Calculated properties

Formula & Space group & Method & Result \\
\hline
trigonal PbCrIO$_{6}$ & P312, No. 149 & r2SCAN & volume of the unit cell (9 atoms) 125.0 Å³ \\
orthorhombic Fe$_{2}$VSe$_{3}$ & Cmcm, No. 63 & r2SCAN & cell volume V 433.4 Å³; number of formula units Z 4 \\
cubic MnCo$_{2}$In & Fm$\bar{3}$m, No. 225 & OFR2 & unit cell volume 205.1 Å³; number of formula units Z 4; volume per atom 12.82 Å³ \\
GeTe & I4/mmm & SCAN+rVV10 & cell volume 203.9 Å³; number of formula units Z 4 \\
monoclinic Hf$_{2}$ZrSnTi$_{4}$O$_{16}$ & C2, No. 5 & r2SCAN & conventional cell volume (48 atoms) 511.2 Å³ \\
hexagonal chromium nitride & P6$_{3}$/mmc, No. 194 & PBE & cell volume (4 atoms) 32.54 Å³ \\
hexagonal diamond silicon & P6$_{3}$/mmc, No. 194 & PET-OMat-S (machine-learned potential) & unit cell volume (4 atoms) 81.67 Å³ \\
monoclinic Cd$_{2}$InSn & P2$_{1}$/m, No. 11 & HSE06 & volume of the unit cell (8 atoms) 201.7 Å³ \\
rhombohedral Ba$_{3}$In(BO$_{3}$)$_{3}$ & R$\bar{3}$, No. 148 & r2SCAN & unit-cell volume (hexagonal axes) 1331 Å³; number of formula units Z 6; volume per atom 13.86 Å³ \\
trigonal Sn$_{3}$Bi$_{2}$ & P$\bar{3}$m1, No. 164 & PBE & volume of the unit cell 169.9 Å³; number of formula units Z 1 \\
hexagonal VNb$_{2}$N$_{3}$ & P$\bar{6}$2m, No. 189 & PET-MAD-S 1.6 (machine-learned potential) & unit-cell volume 61.13 Å³; number of formula units Z 1 \\
GaAl3N4 & P3m1 & PBE & cell volume (8 atoms) 88.68 Å³; volume per atom 11.09 Å³ \\
ScInGa2N4 & P2/m & PET-MAD-S 1.6+D3(BJ) (machine-learned potential) & cell volume 84.03 Å³; number of formula units Z 1; volume per atom 10.50 Å³ \\
wurtzite MgS & P63mc & WC & unit cell volume (4 atoms) 92.27 Å³ \\
orthorhombic CaSc$_{2}$Se$_{4}$ & Pnma, No. 62 & r2SCAN+rVV10 & unit cell volume (Z = 4) 658.3 Å³ \\
orthorhombic Ag$_{3}$NiCu$_{2}$Sn$_{2}$ & Amm2, No. 38 & r2SCAN & cell volume 259.5 Å³; number of atoms in the cell 16 \\
rhombohedral Ga$_{5}$AlN$_{6}$ & R3, No. 146 & PBE & volume of the conventional unit cell (hexagonal axes) 416.7 Å³; number of atoms in the cell 36; volume per atom 11.57 Å³ \\
SbSeBr & Cmc21 & PET-OMat-S+D3(BJ) (machine-learned potential) & unit cell volume (Z = 4) 354.9 Å³ \\
tetragonal BaCdSb$_{2}$ & P4/nmm, No. 129 & r2SCAN & conventional cell volume (Z = 2) 259.9 Å³ \\
Nb3As2Te2 & R3m & optB86b-vdW & unit-cell volume (hexagonal axes, 21 atoms) 445.8 Å³ \\
rhombohedral In$_{4}$Al$_{3}$P$_{5}$As$_{2}$ & R3m, No. 160 & r2SCAN & conventional cell volume (hexagonal axes) 1011 Å³; number of atoms in the cell 42 \\
monoclinic PbTiAlSnO$_{6}$ & Pm, No. 6 & SevenNet-l3i5 (machine-learned potential) & unit cell volume (Z = 1) 130.0 Å³; volume per atom 13.00 Å³ \\
trigonal Ni$_{2}$Au$_{3}$CuSn$_{6}$ & P$\bar{3}$1m, No. 162 & PBEsol & unit cell volume 234.2 Å³; number of atoms in the cell 12; volume per atom 19.51 Å³ \\
orthorhombic HfTaBC & Cmcm, No. 63 & r2SCAN & unit cell volume (Z = 4) 191.7 Å³; volume per atom 11.98 Å³ \\
monoclinic PtAl & C2/m, No. 12 & r2SCAN & cell volume V 116.9 Å³; number of formula units Z 4; volume per atom 14.61 Å³ \\
orthorhombic HfTi$_{3}$Si$_{8}$ & Pmm2, No. 25 & PBEsol & unit cell volume 173.1 Å³; number of formula units Z 1; volume per atom 14.43 Å³ \\
orthorhombic Zr$_{3}$CN & Imm2, No. 44 & HSE06 & conventional cell volume (Z = 2) 150.3 Å³; volume per atom 15.03 Å³ \\
tetragonal CGeSi$_{14}$ & P$\bar{4}$m2, No. 115 & r2SCAN & cell volume V 299.9 Å³; number of atoms in the cell 16 \\
tetragonal HfPdCu & P4/mmm, No. 123 & PBEsol & cell volume V 93.57 Å³; number of atoms in the cell 6 \\
monoclinic Zr$_{9}$Be$_{8}$Si$_{4}$Te$_{3}$ & Cm, No. 8 & r2SCAN & unit cell volume 801.6 Å³; number of atoms in the cell 48; volume per atom 16.70 Å³ \\
tetragonal Li$_{2}$HgO$_{2}$ & I4/mmm, No. 139 & HSE06 & unit cell volume (10 atoms) 116.8 Å³ \\
orthorhombic Ba$_{2}$C$_{3}$ & Pnnm, No. 58 & vdW-DF3-opt1 & volume of the unit cell 228.5 Å³; number of atoms in the cell 10; volume per atom 22.85 Å³ \\